Simulation summary

LaZnGeI (R-3m), (0001) plane strained biaxially by +3.6%; HSE06+D3; out-of-plane strain normal to (0001) -2.115 %
Ti3Te4 (R-3), (0001) plane strained biaxially by +1%; r²SCAN; out-of-plane strain normal to (0001) -1.151 %
InAlPSb (R3m), (0001) plane strained biaxially by -2.4%; r²SCAN; out-of-plane strain normal to (0001) 1.286 %
In2Ga3As4Sb (R3m), -2% biaxial strain in the (0001) plane; r²SCAN; out-of-plane strain normal to (0001) 1.022 %
Cd5ZnSSe5 (P3m1), (0001) plane strained biaxially by -2%; HSE; out-of-plane strain normal to (0001) 1.616 %
SnGe4Se4Te (R3m), (0001) plane strained biaxially by -0.75%; r²SCAN; out-of-plane strain normal to (0001) 1.376 %
InAl3N4 (R3m), +1.2% biaxial strain in the (0001) plane; GGA-PBEsol; out-of-plane strain normal to (0001) -0.525 %